Computed values

GaAl$_2$As$_3$ in No. 156 was studied in PET-OMat-S (machine-learned potential), where its volume of the unit cell (6 atoms) equals 141.8 Å³. In$_4$Se$_3$ in No. 58 was studied in r2SCAN, where its volume of the unit cell equals 801.1 Å³ and its number of atoms in the cell equals 28. Within MACE-MPA-0+D3(BJ) (machine-learned potential), C$_4$H$_9$NO$_4$Se in No. 7 is found to have a volume of the unit cell of 386.6 Å³, a number of atoms in the cell of 38 and a volume per atom of 10.17 Å³. Within r2SCAN, LaNiAs in No. 194 is found to have a volume of the unit cell of 123.2 Å³ and a number of atoms in the cell of 6. YLuO$_3$ in No. 156 was studied in r2SCAN, where its volume of the unit cell (Z = 1) equals 64.71 Å³. Pd$_6$S in No. 163 was studied in r2SCAN, where its volume of the unit cell equals 214.6 Å³ and its number of atoms in the cell equals 14. Within HSE06, Al$_2$TiO$_5$ in No. 2 is found to have a volume of the unit cell of 148.5 Å³, a number of atoms in the cell of 16 and a volume per atom of 9.280 Å³. ScCo$_2$In in No. 225 was studied in PBE, where its volume of the unit cell (Z = 4) equals 239.2 Å³.